Simulation summary

Within r2SCAN+rVV10 shifted to the HSE06 gap, monoclinic lithium scandium iodide (LiScI₄) (C2/m) is found to have a refractive index at long wavelengths of 2.18, an electronic permittivity of 4.74, a refractive index at 589 nm of 2.32, a birefringence at long wavelengths of 0.121, a birefringence at 589 nm of 0.177 and an onset of direct absorption at 1 per μm of 2.57 eV. Within r²SCAN, AgAuZn2 (P4/mmm) is found to have an energy of formation of -0.14 eV per atom. Within GGA-PBEsol, tetragonal Mn₂IrCo₂PdGa₂ (P4̄m2) (at a pressure of 4 GPa) is found to have a density of states within about 0.2 eV of the Fermi level of 0.397 states/eV per atom, a spin polarisation near the Fermi level of 55.39 % and a largest spin moment on one atom of 3.099 μB. Ag2CuMgF6 (P21/c) was studied in r2SCAN+U, where its energy above hull equals 12 meV/atom and its density equals 5.73 g/cm³. The V_{Se} defect in tetragonal zinc tin selenide (Zn₂SnSe₄) (I4̄) was studied in r2SCAN+rVV10 with HSE06 band edges, where its unpaired electrons (charge +2) equals 0.00, its unpaired electrons (charge +1) equals 1 and its unpaired electrons (charge 0) equals 0.00. Ti on Hf's site next to Y on Zr's site in HfZrO4 (Pc) (an ordered alloy) was studied in PBE0 (remark: the host may rearrange around Ti_Hf–Y_Zr(+1)), where its binding energy (positive if they attract) (Ti_Hf(+1) + Y_Zr(0) → Ti_Hf–Y_Zr(+1)) equals 0.36 eV. Within r2SCAN+U, rhombohedral barium strontium oxide (BaSr₄O₅) (R3̄m) is found to have a shear modulus of 54 GPa and a Young's modulus of 134 GPa. Within r²SCAN, tetragonal yttrium lutetium aluminum oxide (Y₂LuAlO) (P4/mmm) (at a pressure of 15 GPa) is found to have a lattice constant a of 4.531 Å, a lattice constant c of 4.388 Å, a density of 7.296 g/cm³, a mean distance to the nearest neighbour of 2.414 Å, a shortest distance from Lu to its first shell of neighbours of 2.194 Å and a longest distance from Lu to its first shell of neighbours of 2.194 Å. trigonal LiPF (P3̄m1) was studied in r2SCAN+rVV10, where its distance to the next valence band equals 0.64 eV. orthorhombic titanium indium oxide (Ti₃InO) (Cmcm) was studied in r²SCAN, where its vibrational free energy (50 K) equals 47 meV/atom, its vibrational free energy (100 K) equals 45 meV/atom, its vibrational free energy (200 K) equals 33 meV/atom, its vibrational free energy (298 K) equals 12 meV/atom, its vibrational free energy (600 K) equals -94 meV/atom and its vibrational free energy (1000 K) equals -292 meV/atom. Within r2SCAN+rVV10 with HSE06 band edges, H vacancy in C20H10F2N2O2 (P-1) (site 2i at 0.11 0.28 0.38) (remark: further charges may be stable) is found to have a transition level above valence band (0/-1) of 2.89 eV and a transition level below conduction band (0/-1) of 0.86 eV. Within r2SCAN+rVV10, monoclinic PS₂ (C2) is found to have a mean Bader charge (P) of 0.86 e and a mean Bader charge (S) of -0.43 e. Within r²SCAN, tetragonal lithium strontium hafnium oxide (Li₂SrHfO₄) (I4̄2m) is found to have a density of 5.65 g/cm³, an energy above competing phases of 89 meV/atom and a cohesive energy of 5.77 eV/atom. Within r²SCAN, rhombohedral CaB₂SiO₆ (R3̄) is found to have a calculated band gap of 6.71 eV. Within HSE, trigonal magnesium lanthanum nickel phosphide (MgLaNi₂P₂) (P3̄m1) is found to have an elastic constant C33 of 175.3 GPa, an elastic constant C44 of 69.76 GPa, a Poisson's ratio (Hill average) of 0.274, a longitudinal speed of sound in a polycrystal of 5.953 km/s, a transverse speed of sound in a polycrystal of 3.320 km/s and an elastic Debye temperature of 438.4 K. monoclinic yttrium magnesium manganese oxide (Y₂MgMnO₆) (C2/m) was studied in r2SCAN+U, where its bulk modulus equals 169 GPa.